First-principles data

Crystal  Symmetry  Functional  Result
triclinic PtRh2Co3  P1  PET-OMat-S (machine-learned potential)  cell volume V 77.83 Å³; number of atoms in the cell 6
tetragonal Ti3NbPdPt  I4/mmm  DFT-PBEsol  cell volume V (24 atoms) 377.0 Å³
tetragonal VNbWC3  I4mm  DFT (r2SCAN)  cell volume V (Z = 2) 123.6 Å³
Sc4AlN5  Immm  r2SCAN+rVV10  cell volume V 215.0 Å³; number of formula units Z 2; volume per atom 10.75 Å³
cubic Mo  Im-3m  DFT-PBEsol  cell volume V 30.61 Å³; number of atoms in the cell 2
orthorhombic GaIn4N5  Imm2  r2SCAN+D3(BJ)-ATM  cell volume V 291.6 Å³; number of atoms in the cell 20; volume per atom 14.58 Å³
Sc2HfIr2  P-3m1  DFT (LDA)  cell volume V 93.67 Å³; number of atoms in the cell 5; volume per atom 18.73 Å³
chalcopyrite CuGaSe2  I-42d  vdW-DF2  cell volume V 401.1 Å³; number of formula units Z 4